Calculated properties

| crystal | space group | case | method | remark | result | experiment |
|---|---|---|---|---|---|---|
| cubic Mn$_3$Ni$_9$Ga$_3$Al | Pm-3m, No. 221 | - | DFT-r2SCAN | - | E above hull 30 meV/atom; cohesive energy per atom 4.35 eV/atom; DOS(E$_F$) 0.63 per eV per atom; bare electronic specific heat coefficient γ 23.7 mJ/(mol K²); volumetric mass density 8.19 g cm⁻³ | - |
| tetragonal Sr$_{10}$Bi$_4$O$_3$ | I4/mmm, No. 139 | - | r2SCAN+rVV10 | - | E above hull 78 meV/atom; cohesive energy per atom 3.96 eV/atom; DOS(E$_F$) 0.37 per eV per atom; bare electronic specific heat coefficient γ 14.8 mJ/(mol K²); volumetric mass density 5.94 g cm⁻³; spin-orbit-corrected formation energy per atom -1.693 eV/atom | - |
| ZnHf2Zr3Ta2O16 | P1 | element: Zn | r2SCAN, harmonic, at constant volume | - | harmonic phonon specific heat C$_{ph}$ at 298 K using the r2SCAN functional 451 J/(mol K) | - |
| monoclinic Ca$_3$Al$_2$As$_4$ | C2/c, No. 15 | - | DFT-r2SCAN | - | entropy of lattice vibrations at 50 K 27.0 J/(mol K); entropy of lattice vibrations at 100 K 93.6 J/(mol K); entropy of lattice vibrations at 200 K 207.9 J/(mol K); entropy of lattice vibrations at 298 K 288.0 J/(mol K); entropy of lattice vibrations at 600 K 438.3 J/(mol K); entropy of lattice vibrations at 1000 K 551.7 J/(mol K) | - |
| Ta2AlC MAX phase | P63/mmc | - | DFT-r2SCAN | - | E above hull 5 meV/atom; cohesive energy per atom 7.37 eV/atom; DOS(E$_F$) 0.31 per eV per atom; bare electronic specific heat coefficient γ 2.96 mJ/(mol K²); volumetric mass density 11.67 g cm⁻³; spin-orbit-corrected formation energy per atom -0.597 eV/atom | Sommerfeld coefficient 7.08 mJ/(mol K²) (211 MAX phase, low-temperature heat capacity), density 11.46 g/cm³ |
| K2Al(SO4)F3 | Pbcn | - | DFT-r2SCAN | - | C$_V$ at 50 K 46 J/(mol K); C$_V$ at 100 K 100 J/(mol K); C$_V$ at 200 K 164 J/(mol K); C$_V$ at 298 K 200 J/(mol K); C$_V$ at 600 K 246 J/(mol K); C$_V$ at 1000 K 263 J/(mol K) | - |
| tetragonal ZrNi$_2$Si$_2$ | I4/mmm, No. 139 | - | PBEsol+DMFT | - | γ$_{el}$ 6.500 mJ/(mol K²) | - |
| rhombohedral ScInTe$_3$ | R3m, No. 160 | - | a learned potential, harmonic, at constant volume, on a structure that the potential relaxed and DFT didn't | - | MLIP harmonic C$_V$(298 K) 120.0 J/(mol K) | - |
| amorphous CoNbZr (atomic ratio Co:Nb:Zr = 85:10:5) | - | - | DFT-r2SCAN | a learned potential made the glass; some cells are partly ordered | phonon contribution to the entropy at room temperature 3.70 k_B per atom; E$_{ZPE}$ 34.7 meV/atom | - |
| Sr3Mg4Ge4 | Immm | - | DFT-r2SCAN | - | E above hull 14 meV/atom; cohesive energy per atom 3.10 eV/atom; DOS(E$_F$) 0.10 per eV per atom; bare electronic specific heat coefficient γ 2.5 mJ/(mol K²); volumetric mass density 4.05 g cm⁻³ | - |
| Co2Pt3Ni2 | I4mm | +1.2% uniaxial strain along [110] | PBEsol+DMFT | - | γ$_{el}$ 128.45 mJ/(mol K²) | - |
| Ta3Ru5 | Pbam | - | DFT-r2SCAN | - | E above hull 0.0 meV/atom; cohesive energy per atom 7.32 eV/atom; DOS(E$_F$) 0.34 per eV per atom; bare electronic specific heat coefficient γ 6.40 mJ/(mol K²); volumetric mass density 14.29 g cm⁻³; spin-orbit-corrected formation energy per atom -0.408 eV/atom | - |